Ir2 Pt4 W1 (space group C2/m, monoclinic) by r²SCAN (remark: metallic, and in good metals electrons carry most of the heat) → Pugh's ratio B/G 2.31, longitudinal wave velocity 4.75 km s⁻¹, transverse wave speed cT 2.49 km s⁻¹, mean sound speed 2.78 km s⁻¹, TD 336 K, glass limit of κ_lat 0.89 W/m-K
lanthanum fluoroselenide (space group Pnma, orthorhombic) by r2SCAN+rVV10 → Pugh's ratio B/G 3.66, longitudinal wave velocity 4.07 km s⁻¹, transverse wave speed cT 1.82 km s⁻¹, mean sound speed 2.06 km s⁻¹, TD 209 K, glass limit of κ_lat 0.50 W/m-K
Bi2 Hf3 Rh1 Zr3 (space group P-62m, hexagonal) by r²SCAN (remark: metallic, and in good metals electrons carry most of the heat) → Pugh's ratio B/G 1.86, longitudinal wave velocity 4.30 km s⁻¹, transverse wave speed cT 2.41 km s⁻¹, mean sound speed 2.68 km s⁻¹, TD 284 K, glass limit of κ_lat 0.64 W/m-K
Au2 In1 Pd9 (space group P4/mmm, tetragonal) by r²SCAN (remark: metallic, and in good metals electrons carry most of the heat) → Pugh's ratio B/G 3.86, longitudinal wave velocity 4.23 km s⁻¹, transverse wave speed cT 1.86 km s⁻¹, mean sound speed 2.10 km s⁻¹, TD 249 K, glass limit of κ_lat 0.71 W/m-K
SrCa3Zn (space group Cm) by r²SCAN (remark: metallic, and in good metals electrons carry most of the heat) → Pugh's ratio B/G 1.88, longitudinal wave velocity 3.73 km s⁻¹, transverse wave speed cT 2.08 km s⁻¹, mean sound speed 2.32 km s⁻¹, TD 205 K, glass limit of κ_lat 0.39 W/m-K
Mo1 O7 Se1 Zn2 (space group P21, monoclinic) by r²SCAN → Pugh's ratio B/G 2.21, longitudinal wave velocity 4.08 km s⁻¹, transverse wave speed cT 2.17 km s⁻¹, mean sound speed 2.42 km s⁻¹, TD 300 K, glass limit of κ_lat 0.81 W/m-K
C1 Sb2 Sc1 Y3 (space group Immm, orthorhombic) by r²SCAN (remark: metallic, and in good metals electrons carry most of the heat) → Pugh's ratio B/G 1.83, longitudinal wave velocity 4.94 km s⁻¹, transverse wave speed cT 2.77 km s⁻¹, mean sound speed 3.09 km s⁻¹, TD 318 K, glass limit of κ_lat 0.70 W/m-K
Ag4 Ba1 Ge2 (space group Cmmm, orthorhombic) by r²SCAN (remark: metallic, and in good metals electrons carry most of the heat) → Pugh's ratio B/G 2.37, longitudinal wave velocity 3.66 km s⁻¹, transverse wave speed cT 1.90 km s⁻¹, mean sound speed 2.13 km s⁻¹, TD 228 K, glass limit of κ_lat 0.54 W/m-K
Fe1 Ni8 Y3 (space group R-3m, rhombohedral) by r²SCAN (remark: metallic, and in good metals electrons carry most of the heat) → Pugh's ratio B/G 2.42, longitudinal wave velocity 5.32 km s⁻¹, transverse wave speed cT 2.74 km s⁻¹, mean sound speed 3.07 km s⁻¹, TD 376 K, glass limit of κ_lat 1.0 W/m-K
F2 N1 Na1 O4 S2 (space group P21/c, monoclinic) by r²SCAN → Pugh's ratio B/G 2.25, longitudinal wave velocity 2.94 km s⁻¹, transverse wave speed cT 1.55 km s⁻¹, mean sound speed 1.73 km s⁻¹, TD 212 K, glass limit of κ_lat 0.57 W/m-K
YAu5 (space group F-43m) by r²SCAN (remark: metallic, and in good metals electrons carry most of the heat) → Pugh's ratio B/G 4.80, longitudinal wave velocity 3.33 km s⁻¹, transverse wave speed cT 1.34 km s⁻¹, mean sound speed 1.52 km s⁻¹, TD 168 K, glass limit of κ_lat 0.46 W/m-K
Ba1 Cu1 Rh1 Sb2 (space group P4/nmm, tetragonal) by r²SCAN (remark: metallic, and in good metals electrons carry most of the heat) → Pugh's ratio B/G 2.23, longitudinal wave velocity 4.01 km s⁻¹, transverse wave speed cT 2.12 km s⁻¹, mean sound speed 2.37 km s⁻¹, TD 247 K, glass limit of κ_lat 0.56 W/m-K
BaAgZn2Ga (space group Imm2) by r²SCAN (remark: metallic, and in good metals electrons carry most of the heat) → Pugh's ratio B/G 2.68, longitudinal wave velocity 3.44 km s⁻¹, transverse wave speed cT 1.72 km s⁻¹, mean sound speed 1.93 km s⁻¹, TD 203 K, glass limit of κ_lat 0.48 W/m-K
Ba1 Fe1 La2 N4 (space group Cmcm, orthorhombic) by r²SCAN → Pugh's ratio B/G 2.17, longitudinal wave velocity 5.09 km s⁻¹, transverse wave speed cT 2.72 km s⁻¹, mean sound speed 3.04 km s⁻¹, TD 347 K, glass limit of κ_lat 0.86 W/m-K
Mo1 Pd12 Sn3 (space group P4/mmm, tetragonal) by r²SCAN (remark: metallic, and in good metals electrons carry most of the heat) → Pugh's ratio B/G 2.61, longitudinal wave velocity 4.83 km s⁻¹, transverse wave speed cT 2.43 km s⁻¹, mean sound speed 2.73 km s⁻¹, TD 324 K, glass limit of κ_lat 0.86 W/m-K
SrTiNbIr2 (space group I-4m2) by r²SCAN (remark: metallic, and in good metals electrons carry most of the heat) → Pugh's ratio B/G 2.92, longitudinal wave velocity 4.52 km s⁻¹, transverse wave speed cT 2.19 km s⁻¹, mean sound speed 2.46 km s⁻¹, TD 266 K, glass limit of κ_lat 0.66 W/m-K